LiYSTe (P3m1) was studied in HISS, where its θD from elastic constants equals 241.7 K.

Within GGA-PBEsol, MoSSe (Pnma, orthorhombic) is found to have a θD from elastic constants of 423.6 K.